First-principles data

formula  symmetry  case  theory  remark  surface energy γ [J/m²]
Y$_5$MgTe$_4$ (yttrium magnesium telluride)  I4/m, no. 87  (100) surface  r2SCAN+rVV10  perhaps lowered by a distortion  0.81
intermetallic YZr$_3$(0001) slab  P6$_3$/mmc, no. 194  10.4 Å film  r2SCAN  -  1.50
intermetallic WFe$_2$(105) slab  I4/mmm, no. 139  -  r2SCAN  -  3.15
HfSnSe$_3$ (hafnium tin selenide)  Pnma, no. 62  (102) surface  r2SCAN  -  0.12
AgHgVO4  Pnma  (011) surface  r2SCAN  -  0.47
intermetallic Zr$_3$NbPd$_2$(110) slab  P4/mmm, no. 123  9.5 Å film  r2SCAN+D3(BJ)  -  2.07
intermetallic FePtCu(100) slab  Imm2, no. 44  5.4 Å film  AM05  doubtful: it includes the strain energy of another functional's geometry  2.56
α-sodium ferrite(10$\bar{1}$1) slab  R$\bar{3}$m, no. 166  terminated by a half layer of Na over O  r2SCAN+U  -  1.12
calcite-type indium borate(10$\bar{1}$7) slab  -  -  r2SCAN  -  1.20
Ba$_2$SrO$_3$ (barium strontium oxide)  Immm, no. 71  (101) surface  r2SCAN  -  0.63
CsVI$_3$ (cesium vanadium iodide)  P6$_3$/mmc, no. 194  (10$\bar{1}$0) surface, 6.9 Å film  r2SCAN  not the ground state  0.09
Na2HgTe2  I-42d  (111) surface  r2SCAN+rVV10  perhaps lowered by a distortion  0.34